Calculated properties

formula, symmetry, case, method, surface ionization energy [eV]
(011)-oriented Ba3Ge2B6O16 surface, No. 2, "a half-occupied layer of Ba termination above B, from the bulk band edges", r²SCAN, 5.27
(110)-oriented Zn4B6O13 surface, No. 217, "a half-occupied layer of Zn termination above 2 O, from the bulk band edges", r²SCAN, 7.13
sulvanite Cu3VS4, P-43m, "(111) surface, ending in V over 3 S, from the bulk band edges", r²SCAN, 4.38
(01-12)-oriented ternary skutterudite Rh2Ge3Se3 surface, -, "Se termination above Ge, from the bulk band edges", HSE06, 4.91